First-principles data

crystal & space group & method & result \\
\hline
La2ScGaO6 & P21/c & r2SCAN meta-GGA & centroid of the La-projected phonon DOS 129 cm⁻¹; centroid of the Sc-projected phonon DOS 312 cm⁻¹; centroid of the Ga-projected phonon DOS 234 cm⁻¹; centroid of the O-projected phonon DOS 390 cm⁻¹ \\
calcium ferrite (CaFe₂O₄) & - & r²SCAN+U & centroid of the Ca-projected phonon DOS 239 cm⁻¹; centroid of the Fe-projected phonon DOS 244 cm⁻¹; centroid of the O-projected phonon DOS 419 cm⁻¹ \\
Ba5Ho8Zn4O21 & I4/m & r2SCAN meta-GGA & centroid of the Ba-projected phonon DOS 105 cm⁻¹; centroid of the Ho-projected phonon DOS 146 cm⁻¹; centroid of the Zn-projected phonon DOS 196 cm⁻¹; centroid of the O-projected phonon DOS 375 cm⁻¹ \\
CrMoO₃ & R3̄ & r²SCAN+U & centroid of the Cr-projected phonon DOS 311 cm⁻¹; centroid of the Mo-projected phonon DOS 221 cm⁻¹; centroid of the O-projected phonon DOS 479 cm⁻¹ \\
Mg(NO₃)₂·2H₂O & P2₁/c & r²SCAN+rVV10 & centroid of the Mg-projected phonon DOS 318 cm⁻¹; centroid of the N-projected phonon DOS 953 cm⁻¹; centroid of the H-projected phonon DOS 1678 cm⁻¹; centroid of the O-projected phonon DOS 475 cm⁻¹ \\
Ba₄IrO₆ & R3̄c & r2SCAN meta-GGA & centroid of the Ba-projected phonon DOS 105 cm⁻¹; centroid of the Ir-projected phonon DOS 171 cm⁻¹; centroid of the O-projected phonon DOS 343 cm⁻¹ \\
Pt3Ga7 & Im-3m & r2SCAN meta-GGA & centroid of the Pt-projected phonon DOS 114 cm⁻¹; centroid of the Ga-projected phonon DOS 143 cm⁻¹ \\
ordered Mg₀.₅Hg₀.₅O & R3̄m & r2SCAN meta-GGA & centroid of the Mg-projected phonon DOS 308 cm⁻¹; centroid of the Hg-projected phonon DOS 106 cm⁻¹; centroid of the O-projected phonon DOS 434 cm⁻¹ \\